Computed values

[B3PW91] KNa2Bi (Fm-3m), cell parameters taken from KNa2Sb: calculated direct gap E_g,dir = 1.222 eV
[DFT-HSE06] HfV2O6 (P42/mnm): highest magnetic moment on any atom = 0.81 μB, saturation magnetic polarisation J_s = 0.24 T, energy change from FM to the most stable non-FM ordering = 8 meV per magnetic atom
[DFT-r2SCAN] Cr2Mn7Si2B9 (Cmcm): ρ_calc = 6.05 g cm⁻³, ΔE vs. competing phases = 45 meV per atom, energy of cohesion = 5.11 eV per atom, D(E_F) = 0.32 per eV per atom
[r2SCAN+rVV10] Cs6Au2ICl2 (C2/m): V/N = 50 Å³/atom
[DFT-HSE06] Au2AgZn4 (R-3m): calculated E_gap = 0.0 eV
[r2SCAN+rVV10] SrPuBr6 (R-3): magnetic moment per atom = 0.5 μB/atom
[DFT-r2SCAN] Y2Pd2Cu15 (R-3m): reflectivity for light of wavelength 450 nm = 61 %, reflectivity for light of wavelength 550 nm = 59 %, reflectivity for light of wavelength 633 nm = 59 %, reflectivity for light of wavelength 650 nm = 60 %
[DFT-r2SCAN] Ba2CN2BrI (Cm), at 6 GPa: ε(0) = 7
[DFT-HSE06] K2LaNpTe4 (P2/m): calculated smallest direct gap = 1.61 eV
[DFT-r2SCAN] Au8Al2Si (Immm) (remark: elastically unstable): ρ_calc = 14.5 g cm⁻³
[DFT-r2SCAN] Ni2RuInB (P4/mmm): elastic stiffness constant C11 = 361 GPa, elastic stiffness constant C12 = 120 GPa, elastic stiffness constant C13 = 104 GPa, elastic stiffness constant C33 = 435 GPa, elastic stiffness constant C44 = 76.1 GPa, elastic stiffness constant C66 = 66.5 GPa
[DFT-r2SCAN] InGa2Al2Sb5 (R3m): frequency of the lowest Γ-point optical mode (negative values denote imaginary frequencies) = 31.03 1/cm, lattice thermal conductivity at 300 K, averaged over x, y and z = 17.05 W/(m·K), 300 K lattice thermal conductivity (LTC) transverse to the c axis = 19.96 W/(m·K), κ_ph ∥ c at 300 K = 11.21 W/(m·K), directionally averaged lattice thermal conductivity at 300 K without isotope scattering = 17.32 W/(m·K)
[DFT-HSE06] ordered In0.5Ga0.25Al0.25P (I-42m): calculated smallest direct gap = 2.18 eV, bandgap calculated with spin–orbit coupling (SOC) = 2.15 eV [measured: In0.5Ga0.25Al0.25P (alloy, F-43m): band gap = 2.25 eV (disordered alloy, at direct-indirect crossover composition)]
[DFT-r2SCAN] La2SnO5 (Pnma): rms vibrational amplitude of lanthanum along a single axis at T = 0 K = 0.036 angstrom, rms vibrational amplitude of tin along a single axis at T = 0 K = 0.031 angstrom, rms vibrational amplitude of oxygen along a single axis at T = 0 K = 0.060 angstrom
[SG4] In3Al3Sb2As4 (P3m1), -3% (11-20) biaxial strain: V/N = 26 Å³/atom
[DFT-r2SCAN] ordered Sc0.25Al0.75N (Amm2): ρ_calc = 3.31 g cm⁻³, ΔE vs. competing phases = 201 meV per atom, energy of cohesion = 5.82 eV per atom
[BLYP] sanmartinite (ZnWO4) (remark: from a calculation that gave no moduli): elastic modulus C11 = 188 GPa, elastic modulus C12 = 54.3 GPa, elastic modulus C13 = 98.2 GPa, elastic modulus C33 = 255 GPa, elastic modulus C44 = 40.8 GPa, elastic modulus C66 = 1.7 GPa
[DFT-r2SCAN] Cs3IO5 (Cmcm) (remark: without LO-TO splitting): highest Γ-point phonon frequency = 740 1/cm
[DFT-HSE06] NaAgGeF6 (P-31c): calculated E_gap = 4.6 eV
[r2SCAN+rVV10] GdHCl2 (P63/mmc): mean Bader atomic volume of gadolinium = 15.3 Å^3, mean Bader atomic volume of hydrogen = 7.1 Å^3, mean Bader atomic volume of chlorine = 28.8 Å^3
[HSE06+D3] 4H-AgI, freestanding sheet, 1L: cleaving energy = 0.2 J/m^2
[HSE06+BSE] CH2ClF (P21), at 2 GPa: electron–hole binding energy of the lowest direct excitonic state = 2.957 eV, first bright exciton energy E_X = 6.803 eV, refractive index at 589 nm including excitonic effects = 1.664
[evGW0 from r2SCAN] AgGaTeS (Cc): lowest direct quasiparticle bandgap at the evGW₀ level = 1.88 eV
[DFT-r2SCAN] Cu5(SeO3)4Cl2 (P21/c): NN Se–O separation = 1.69 angstrom, NN Cu–O separation = 1.90 angstrom, NN Cu–Cl separation = 2.29 angstrom
[r2SCAN+rVV10] TeSe (I4/mmm): shear modulus of elasticity = 19.0 GPa, Young's modulus (Y) = 51.8 GPa, Poisson's coefficient ν = 0.36, ρ_calc = 6.30 g cm⁻³, hydrostatic bulk modulus = 59.4 GPa, universal anisotropy = 6.4
[DFT-r2SCAN] Ba2PdIrO6 (C2/m): ΔE to next VB (same spin) = 0.09 eV
[r2SCAN+rVV10] Cs4RbBr5 (Immm): elastic stiffness constant C44 = 2.4 GPa, elastic stiffness constant C55 = 16.4 GPa, elastic stiffness constant C66 = 2.4 GPa
[PBEsol+DMFT] rhombohedral LaFeO3, +2.4% (0001) biaxial strain: largest persistent d-electron local moment in the paramagnet = 4.664 μB, largest instantaneous d-shell moment m_inst = 4.694 μB
[HSE06 + spin-orbit coupling] Cs3SiF7 (P4/mbm), electrons: thermoelectric power at 600 K and a carrier density of 1e+18 cm⁻³ = -479 μV/K, thermoelectric power at 600 K and a carrier density of 1e+19 cm⁻³ = -284 μV/K, thermoelectric power at 600 K and a carrier density of 1e+20 cm⁻³ = -113 μV/K
[SOGGA] BaMgCu2 (R-3m) (remark: without LO-TO splitting): highest Γ-point phonon frequency = 292 1/cm
[r2SCAN+rVV10] Rb5GeP3(101) surface (Pnma), top layer RbP, then 2 Rb, from the bulk band edges: VBM depth below vacuum = 2.6 eV
[DFT-r2SCAN] Hf3Fe2Ga6 (Pmmn): magnetic moment per atom = 0.0 μB/atom